Computed values

PBEsol run on MoTa₅ (space group P3̄m1, trigonal), (101̄0) slab, 12.0 Å film finished: E_surf = 3.1 J/m2
PET-OMat-S (machine-learned potential) run on InTlYCsI₆ (space group R3, rhombohedral) finished: Voigt–Reuss–Hill shear modulus = 2.51 GPa, Hill Young's modulus E_H = 6.91 GPa, elastic modulus C11 = 12.94 GPa, elastic modulus C12 = 9.75 GPa, elastic modulus C13 = 7.07 GPa, elastic modulus C33 = 11.72 GPa
r2SCAN+U run on AcCo2O6 (space group C2/m) finished: Co-site V_zz = -13.9 ×10²¹ V/m², Co quadrupolar asymmetry parameter η_Q = 0.37, Co quadrupolar coupling magnitude = 141 MHz, highest-frequency Co NQR line = 29.8 MHz, Ac-site V_zz = -25.9 ×10²¹ V/m², Ac quadrupolar asymmetry parameter η_Q = 0.03
HSE06 run on Cd₂AsI (space group I4̄2d, tetragonal), at 3 GPa finished: lowest Γ-point phonon frequency excluding acoustic modes (imaginary reported as negative) = 21.64 cm-1